Task: estimate the DFT-HSE06 result for GaB₃PAs₃ (space group Cm).
Answer: average distance from the B site to its 4 nearest neighbors 2.086 Å